NaK3Rb2Cs2S4 (Fmm2)
functional: DFT-PBEsol
lowest optical phonon at the zone centre (negative if imaginary): 38.62 cm⁻¹
mean electronic relative permittivity: 3.680
long-wavelength refractive index (mean over directions): 1.918

Y3Si2N (P4/mbm)
functional: DFT-r2SCAN
shear modulus: 56 GPa
Young's modulus: 142 GPa

NaFr3Br4 (Cmmm)
functional: r2SCAN+rVV10 shifted to the HSE06 gap
refractive index at long wavelengths: 1.67
electronic permittivity: 2.78
refractive index at 589 nm: 1.70
birefringence at long wavelengths: 0.002
birefringence at 589 nm: 0.003
Abbe number: 35

FeInTeO6 (P42nm)
functional: DFT-HSE06
sizes of the largest moments within atomic spheres (Fe): 4.09 μB

AlO2H (100) [Pnma] with a Ba3SnO (100) [Pm-3m] overlayer
functional: r2SCAN+rVV10
shortest distance across: 1.01 Å
interface dipole: 0.60 eV

GeMg3O4 (R-3m)
functional: DFT-PBEsol
volume: 10 Å³ per atom

AlGaIn3As2Sb3 (Cm)
functional: r2SCAN+rVV10
volume: 29 Å³ per atom

dititanium trioxide (C2/m)
functional: DFT-r2SCAN
energy of formation: -3.1 eV per atom
experimental value: Ti2O3 (β, R-3c): formation enthalpy = -3.1526 eV/atom (298 K)

Ca2Ag4Ga5 (Immm)
functional: DFT-r2SCAN
plasma frequency: 4.27 eV
rms Fermi velocity: 6.62 ×10⁵ m/s
resistivity times mean free path: 20.0 ×10⁻¹⁶ Ω m²
lowest plasma frequency: 2.97 eV
highest plasma frequency: 5.22 eV
resistivity times mean free path along best axis: 13.8 ×10⁻¹⁶ Ω m²

ScTeO3F (Pnna), substitutional vanadium on the Sc site, 4d site at (0.07, 0.25, 0.25), at the chemical potential limit giving the lowest defect formation energy
functional: r2SCAN with HSE06 band edges
formation energy with Fermi level at valence band top (charge 0): 0.94 eV
formation energy with Fermi level at valence band top (charge -1): 4.26 eV

CaBeO2 (I-42d)
functional: DFT-PBEsol
remark: without LO-TO splitting
top optical phonon: 689 cm⁻¹

CdRb2Cs2P2 (R-3m)
functional: r2SCAN+rVV10
bulk modulus: 16 GPa

AlAuNb2 (P4/mmm)
functional: DFT-r2SCAN
energy of formation: -0.3 eV per atom

BiCa2SbO6 (C2/m)
functional: DFT-r2SCAN
lowest optical phonon at the zone centre (negative if imaginary): 47.95 cm⁻¹

ScCuAs2O7 (C2)
functional: DFT-r2SCAN
energy above hull: 60 meV/atom
cohesive energy: 4.84 eV/atom
density: 4.43 g/cm³

BiSr2 (I4/mmm)
functional: HSE06 with spin–orbit coupling
undoped Seebeck coefficient (a, 600 K): -23 μV/K
undoped Seebeck coefficient (a, 900 K): -32 μV/K
undoped Seebeck coefficient (c, 300 K): 154 μV/K
undoped Seebeck coefficient (c, 600 K): 141 μV/K
undoped Seebeck coefficient (c, 900 K): 79 μV/K

C18H14CuN8 (P-1)
functional: r2SCAN+rVV10 shifted to the HSE06 gap
refractive index at 589 nm (at 48° from a): 1.62
refractive index at 589 nm (at 43° from a): 1.78
refractive index at 589 nm (at 43° from c): 1.87

Sc3Se4 (Cmmm)
functional: DFT-r2SCAN
net moment: 0.0 μB per atom

Pb3CdSeTe3 (Cm), at 4 GPa
functional: DFT-PBEsol
calculated band gap: 0.2 eV

Ir4RuFe3 (Pmma)
functional: DFT-r2SCAN
states at the Fermi level: 0.70 per eV per atom

SnAg2GeTe4 (Fmm2)
functional: DFT-HSE06
calculated band gap: 0.3 eV

RhSbSe (P213)
functional: DFT-r2SCAN
rms displacement along one axis at 298 K (Rh): 0.060 Å
rms displacement along one axis at 298 K (Sb): 0.064 Å
rms displacement along one axis at 298 K (Se): 0.066 Å

Ca4GeS5 (I4), CB electrons
functional: HSE06 with spin–orbit coupling
Seebeck coefficient at 600 K (doping 1e+18 per cm³): -596 μV/K
Seebeck coefficient at 600 K (doping 1e+19 per cm³): -399 μV/K
Seebeck coefficient at 600 K (doping 1e+20 per cm³): -211 μV/K
Seebeck coefficient at 600 K (doping 1e+21 per cm³): -88 μV/K

ULi4O5 (I4/m), H interstitial defect
functional: r2SCAN with HSE06 band edges
zero phonon line (hole capture at charge 0): 2.62 eV
mean phonon energy (hole capture at charge 0): 92 meV

film of AlN (11-20) [P63mc] on AlGa3N4 (010) [Cm] [wurtzite (11-20)]
functional: r2SCAN+rVV10 with HSE06 band edges
valence offset (film less substrate): -0.638 eV
conduction offset (film less substrate): 1.27 eV

AlIn6P6As (P1), substitutional S on the P site (site 4 of 6), sublattice concentration 1/12
functional: DFT-PBEsol
remark: doubtful
substitution energy: 0.1 eV

V2WSi6 (C222)
functional: DFT-r2SCAN
log moment slope with log volume: 21.3
hydrostatic bulk modulus: 199 GPa

hollandite-type Cr4RbO8
functional: r2SCAN+U
plasma frequency: 0.76 eV
rms Fermi velocity: 1.08 ×10⁵ m/s
resistivity times mean free path: 102 ×10⁻¹⁶ Ω m²
lowest plasma frequency: 0.62 eV
highest plasma frequency: 0.97 eV
resistivity times mean free path along best axis: 67.1 ×10⁻¹⁶ Ω m²

Hf3LaN4 (P63/mmc)
functional: DFT-r2SCAN
shear modulus: 146 GPa
Young's modulus: 358 GPa

ScMgZr6 (Amm2)
functional: DFT-r2SCAN
shear modulus: 39.3 GPa
Young's modulus: 102 GPa
Poisson ratio: 0.29
density: 5.49 g/cm³
hydrostatic bulk modulus: 82.2 GPa
universal anisotropy index: 0.06

Ca2AsPO7 (Cm)
functional: DFT-r2SCAN
electron Frohlich coupling: 2.78
electron polaron binding: 177 meV
electron polaron mass: 1.0 m_e
hole Frohlich coupling: 7.49
mean longitudinal polar phonon: 61 meV

Ga2BiS4 (P4/nnc), S vacancy
functional: DD-RSH-CAM
transition level above valence band (+2/0): 1.69 eV
transition level below conduction band (+2/0): 1.97 eV
transition level above valence band (0/-2): 2.60 eV
transition level below conduction band (0/-2): 1.07 eV